Simulation summary

formula; space group; case; theory; remark; result
In2AlAs3; C2; (100) surface plane, 18.9 Å film; HSE12; -; surface electron affinity 3.9 eV
Sn3Ge3Se4Te2; Cm; -; r2SCAN; doubtful; directionally averaged hole effective mass (harmonic mean) 0.141 m_0